1. quartz (SiO₂) (space group #154): Vashishta (force field) unit cell volume (9 atoms) 113.2 Å³
2. CsHI2 (space group C2/c): LDA unit cell volume 654.9 Å³, number of atoms in the cell 16
3. orthorhombic NbO₂I (space group #40): r²SCAN+rVV10 unit cell volume 337.6 Å³, number of formula units Z 4
4. cubic AgW (space group #221): vdW-DF-cx unit cell volume (Z = 1) 32.48 Å³, volume per atom 16.24 Å³
5. tetragonal Nd₂CuS₄ (space group #139): PET-OMat-S (machine-learned potential) unit cell volume 299.1 Å³, number of atoms in the cell 14, volume per atom 21.36 Å³
6. orthorhombic Sn₃SeTe₂ (space group #71): GGA-PBEsol unit cell volume 353.4 Å³, number of formula units Z 2
7. ilmenite-type LiNbO₃: PET-OMat-S (machine-learned potential) unit cell volume (hexagonal axes, 30 atoms) 348.5 Å³
8. orthorhombic BaCaF₂Cl₂ (space group #74): PET-MAD-S 1.6 (machine-learned potential) unit cell volume 500.8 Å³, number of formula units Z 4, volume per atom 20.87 Å³
9. Pd6In3Hf2Ga (space group Cmmm): SevenNet-0 (machine-learned potential) unit cell volume (24 atoms) 428.1 Å³, volume per atom 17.84 Å³
10. rhombohedral Ge₃ZnS₄ (space group #166): GGA-PBEsol unit cell volume (hexagonal axes) 437.5 Å³, number of formula units Z 3, volume per atom 18.23 Å³
11. CsCl-type CoSi: LDA unit cell volume 20.25 Å³, number of formula units Z 1
12. monoclinic MgCd₂Se₃ (space group #9): PET-OMat-S (machine-learned potential) unit cell volume 692.5 Å³, number of formula units Z 4
13. AgAsTeO6 (space group R3): r²SCAN unit cell volume (hexagonal axes) 372.3 Å³, number of atoms in the cell 27
14. hexagonal GeSb₂Te₄ (space group #166): vdW-DF3-opt2 unit cell volume (hexagonal axes) 649.3 Å³, number of formula units Z 3
15. tetragonal Pb₂ZrTiO₆ (space group #99): GGA-PBE unit cell volume (10 atoms) 142.2 Å³, volume per atom 14.22 Å³
16. cubic Ba₂NiReO₆ (space group #225): r²SCAN unit cell volume 521.6 Å³, number of formula units Z 4
17. GaTa (space group Cmmm): LDA unit cell volume 63.24 Å³, number of formula units Z 2
18. trigonal SrMgAu₂Ga₂ (space group #164): r²SCAN unit cell volume 128.6 Å³, number of atoms in the cell 6, volume per atom 21.43 Å³
19. Nowotny–Juza LiCdP: r²SCAN unit cell volume (Z = 4) 226.1 Å³
20. tetragonal Pb₂HfSnO₆ (space group #123): AM05 unit cell volume 138.0 Å³, number of atoms in the cell 10
21. trigonal ZrMoN (space group #156): LDA unit cell volume 40.78 Å³, number of formula units Z 1
22. orthorhombic K₂CrO₂ (space group #71): r²SCAN unit cell volume 164.7 Å³, number of atoms in the cell 10, volume per atom 16.47 Å³
23. hexagonal CuAsTe₂ (space group #186): GGA-PBE unit cell volume 210.6 Å³, number of atoms in the cell 8
24. rhombohedral LuInSe₂ (space group #166): GGA-PBEsol unit cell volume (hexagonal axes, Z = 3) 314.2 Å³, volume per atom 26.19 Å³